Ba$_2$SiTe$_4$ (space group P2$_1$/m), (10$\bar{1}$) slab, top layer Ba, then Te
functional: r2SCAN+rVV10
scalar surface stress ½ Tr f (positive if tensile): 0.1 N/m

non-crystalline Si$_{0.61}$Al$_{0.22}$Y$_{0.17}$O$_{1.8}$
functional: HSE
remark: a learned potential made the glass
computed E$_g$ including tail states: 5.890 eV

CoV$_3$Hf$_2$ (space group R$\bar{3}$m), -2% [11$\bar{2}$0] uniaxial strain
functional: SevenNet-0 (machine-learned potential)
lowest Γ-point phonon frequency excluding acoustic modes (imaginary reported as negative): 48.12 cm⁻¹

AlSc$_4$AgSe$_8$ (space group P$\bar{4}$2m), +1.2% [100] uniaxial strain
functional: DD-r2SCANH
computed lowest direct band-gap energy E$_{dir}$: 2.929 eV

Zn$_2$OS (space group I$\bar{4}$2d), oxygen self-interstitial
functional: r2SCAN with HSE06 band edges
transition level ε(+1/0) measured from the VBM: 0.65 eV
transition level ε(+1/0) measured down from the CBM: 1.91 eV

Im-3m W(110) on Fm-3m Ba2MgWO6(110)
functional: r2SCAN+rVV10 with HSE06 band edges
remark: this method failed a lab check: a barrier's change between two metals on one substrate
n-type barrier height: 0.45 eV
p-type barrier height: 3.84 eV

EuSb2O4I (space group P4/mmm, No. 123)
functional: r²SCAN
formation energy per atom: -1.87 eV/atom

MoGaAl (space group Cmcm)
functional: r²SCAN
net spin moment: 0.00 μ_B/atom

cubic ZrIr$_3$(100)/cubic TaC(100) interface
functional: r2SCAN+rVV10
interfacial work of separation: 3.93 J/m²
shortest interatomic distance across the interface: 2.19 Å
ΔΦ (ZrIr$_3$ relative to TaC): 1.61 eV

NaZnHP2O7 (space group P-1), at 300 K
functional: r²SCAN
frequency at which the normalised accumulated lattice thermal conductivity for 100 nm crystallites reaches 50%: 62 cm⁻¹
frequency at which the normalised accumulated lattice thermal conductivity for 100 nm crystallites reaches 90%: 274 cm⁻¹

Hf$_2$Mg$_2$SrO$_7$ (space group I4/mmm)
functional: r2SCAN shifted to the HSE06 gap
photon energy at which the direct absorption coefficient reaches 1 μm⁻¹: 5.85 eV
computed onset energy in excess of the band gap E$_g$: 0.53 eV
photon energy at which the direct absorption coefficient reaches 10 μm⁻¹: 6.48 eV
589 nm absorption coefficient due to k-conserving transitions: 0.00 per μm
photovoltaic efficiency limit of a 0.5 μm film from direct optical transitions: 0.0 %

ZnRuMg$_2$ (space group Imm2)
functional: r²SCAN
average QTAIM atomic volume of Mg: 5.8 Å³
average QTAIM atomic volume of Ru: 30.6 Å³
average QTAIM atomic volume of Zn: 20.6 Å³